{"compound": "pyrite-type zinc diselenide", "space_group": "Pa-3", "method": "r2SCAN+rVV10", "cell volume V (Z = 4) [Å³]": 246.8}
{"compound": "In4SeS5", "space_group": "Pmmn", "method": "r2SCAN+rVV10", "cell volume V [Å³]": 486.4, "number of atoms in the cell": 20}
{"compound": "monoclinic Ga1 Ge1 N1 O2", "space_group": "C2/m", "method": "r2SCAN meta-GGA", "cell volume V [Å³]": 208.2, "number of atoms in the cell": 20}
{"compound": "tetragonal Ga1 Si1 Ta4", "space_group": "I422", "method": "r2SCAN meta-GGA", "cell volume V [Å³]": 196.7, "number of atoms in the cell": 12}
{"compound": "monoclinic Ag2 Ga5 Zn5", "space_group": "C2/m", "method": "r2SCAN meta-GGA", "cell volume V (24 atoms) [Å³]": 399.4}
{"compound": "orthorhombic Ca1 Mg5 Rh6", "space_group": "Immm", "method": "r2SCAN meta-GGA", "cell volume V [Å³]": 372.2, "number of atoms in the cell": 24, "volume per atom [Å³]": 15.51}
{"compound": "tetragonal Cu1 Ti3", "space_group": "I4/mmm", "method": "r2SCAN meta-GGA", "cell volume V [Å³]": 124.0, "number of atoms in the cell": 8}
{"compound": "monoclinic Co1 Ni1 O6 Sr2", "space_group": "C2/m", "method": "r2SCAN meta-GGA", "cell volume V [Å³]": 457.6, "number of formula units Z": 4}
{"compound": "tetragonal Ag1 Bi2 O4", "space_group": "P4/ncc", "method": "r2SCAN meta-GGA", "cell volume V (28 atoms) [Å³]": 472.6, "volume per atom [Å³]": 16.88}
{"compound": "HfGe3O8", "space_group": "Immm", "method": "DFT (PBE)", "cell volume V (Z = 2) [Å³]": 253.6, "volume per atom [Å³]": 10.57}
{"compound": "cubic Pb3 Y1", "space_group": "Pm-3m", "method": "r2SCAN meta-GGA", "cell volume V [Å³]": 114.7, "number of formula units Z": 1}
{"compound": "K2TaNbO6", "space_group": "P4/mmm", "method": "MACE-MPA-0+D3(BJ) (machine-learned potential)", "cell volume V [Å³]": 130.0, "number of formula units Z": 1, "volume per atom [Å³]": 13.00}
{"compound": "Sr8RuIrO12", "space_group": "R-3", "method": "DFT (PBEsol)", "cell volume V (hexagonal axes, Z = 3) [Å³]": 953.8}
{"compound": "monoclinic Al1 Ga1 N6 Y4", "space_group": "C2/m", "method": "r2SCAN meta-GGA", "cell volume V [Å³]": 310.1, "number of formula units Z": 2, "volume per atom [Å³]": 12.92}
{"compound": "tetragonal Ca1 Sn1 Te2", "space_group": "P4/mmm", "method": "HSE06 hybrid DFT", "cell volume V (4 atoms) [Å³]": 129.8, "volume per atom [Å³]": 32.45}
{"compound": "La2SnO", "space_group": "P4/nmm", "method": "r2SCAN+rVV10", "cell volume V (8 atoms) [Å³]": 210.6, "volume per atom [Å³]": 26.32}
{"compound": "cubic Ca2 Hg1 Si1", "space_group": "Fm-3m", "method": "r2SCAN meta-GGA", "cell volume V (16 atoms) [Å³]": 398.4}
{"compound": "monoclinic Ca1 Nb2 S6", "space_group": "C2/m", "method": "r2SCAN meta-GGA", "cell volume V [Å³]": 441.4, "number of atoms in the cell": 18}
{"compound": "orthorhombic Bi1 K1 Pt1", "space_group": "Cmcm", "method": "r2SCAN+rVV10", "cell volume V [Å³]": 360.1, "number of formula units Z": 4}
{"compound": "rutile hafnia", "method": "DFT (PBE)", "cell volume V (Z = 2) [Å³]": 77.32, "volume per atom [Å³]": 12.89}
{"compound": "tetragonal Hf1 Mg1 Te4 Tl2", "space_group": "P4/nbm", "method": "r2SCAN meta-GGA", "cell volume V [Å³]": 546.0, "number of formula units Z": 2, "volume per atom [Å³]": 34.13}
{"compound": "trigonal Al1 As1 In2 P2", "space_group": "P3m1", "method": "DFT-LDA", "cell volume V (Z = 2) [Å³]": 286.5}
{"compound": "trigonal Ge2 Li3 Ni4", "space_group": "P-3m1", "method": "r2SCAN meta-GGA", "cell volume V [Å³]": 102.2, "number of formula units Z": 1}
{"compound": "PdO2", "space_group": "P42/mnm", "method": "DFT (PBEsol)", "cell volume V [Å³]": 64.40, "number of formula units Z": 2}
{"compound": "tetragonal Al3 Ga1 N2 Sb2", "space_group": "P-4m2", "method": "DFT (PBEsol)", "cell volume V (8 atoms) [Å³]": 143.4}
{"compound": "orthorhombic Hg1 I2 Li2 S1", "space_group": "Cmc21", "method": "r2SCAN+rVV10", "cell volume V [Å³]": 703.4, "number of atoms in the cell": 24}
{"compound": "rhombohedral Hf2 N4 V1", "space_group": "R3m", "method": "r2SCAN meta-GGA", "cell volume V (hexagonal axes, Z = 3) [Å³]": 244.4, "volume per atom [Å³]": 11.64}
{"compound": "orthorhombic Cs1 Cu1 Se3 Zr1", "space_group": "Cmcm", "method": "r2SCAN+rVV10", "cell volume V [Å³]": 632.4, "number of formula units Z": 4}
{"compound": "trigonal Al2 Ba1 O9 Sr2 Ti1", "space_group": "P-3m1", "method": "DFT (PBEsol)", "cell volume V [Å³]": 172.5, "number of formula units Z": 1}
{"compound": "rhombohedral Ag1 In1", "space_group": "R-3m", "method": "DFT (PBE)", "cell volume V (hexagonal axes) [Å³]": 129.1, "number of atoms in the cell": 6, "volume per atom [Å³]": 21.52}
{"compound": "tetragonal Au1 C1 La2 Ni1", "space_group": "P4/mmm", "method": "r2SCAN meta-GGA", "cell volume V [Å³]": 105.8, "number of formula units Z": 1}
{"compound": "cubic CaF2 (calcium fluoride)", "space_group": "Fm-3m", "method": "HSE06 hybrid DFT", "cell volume V [Å³]": 163.4, "number of formula units Z": 4}